Calculated properties

Zn7CdO8 (space group P3m1, #156)
functional: r2SCAN
cell volume: 198.3 Å³
number of atoms in the cell: 16

SrBaNa2As2 (space group P-4m2, #115)
functional: HISS
cell volume: 197.9 Å³
number of atoms in the cell: 6
volume per atom: 32.99 Å³

TaIrGe (space group P-6m2)
functional: PBEsol
cell volume (Z = 1): 45.46 Å³
volume per atom: 15.15 Å³

AlY3N4 (space group Cmcm, #63)
functional: r2SCAN
cell volume: 441.9 Å³
number of atoms in the cell: 32

Ba2YSbO6 (space group R-3)
functional: r2SCAN
cell volume (hexagonal axes, 30 atoms): 449.7 Å³

NiLaSb (space group P63/mmc, #194)
functional: r2SCAN
cell volume (Z = 2): 142.8 Å³

Cs2TlInF6 (space group Fm-3m)
functional: OFR2
cell volume: 826.8 Å³
number of formula units Z: 4

LaLiOS (space group P4/nmm, #129)
functional: AM05
cell volume: 137.8 Å³
number of atoms in the cell: 8

Sn3Zn2Te5 (space group R3m, #160)
functional: r2SCAN+rVV10
cell volume (hexagonal axes, Z = 3): 932.4 Å³

GaIn3P4 (space group P-4m2, #115)
functional: r2SCAN
cell volume (8 atoms): 194.5 Å³

Ba2B10O17 (space group P-1, #2)
functional: r2SCAN+rVV10
cell volume: 607.8 Å³
number of atoms in the cell: 58

BaSrLuBiO6 (space group F-43m)
functional: r2SCAN
cell volume: 608.5 Å³
number of atoms in the cell: 40

TaYBa2O6 (space group C2/m, #12)
functional: MACE-MPA-0 (machine-learned potential)
cell volume: 311.3 Å³
number of formula units Z: 2

Rh2SrP2 (space group P3221, #154)
functional: SevenNet-l3i5 (machine-learned potential)
cell volume (15 atoms): 282.6 Å³
volume per atom: 18.84 Å³

hexagonal GeSb4Te7 (space group P-3m1)
functional: rev-vdW-DF2
cell volume (12 atoms): 379.9 Å³

NiAs-type PtBi (space group P63/mmc)
functional: PBEsol
cell volume: 90.29 Å³
number of atoms in the cell: 4